Within HSE06, orthorhombic LaTaO<sub>4</sub> is found to have a theoretical E<sub>g</sub> (direct) of 5.029 eV.
Within r2SCAN+U, ZnMnGe<sub>2</sub>O<sub>6</sub> [C2/c, #15] is found to have an occupation n_4p per Ge atom of 1.0, an occupied Ge 4p band center relative to the valence band maximum of -5.68 eV, an occupation n_2p per O atom of 5.1 and an occupied O 2p band center relative to the valence band maximum of -4.01 eV.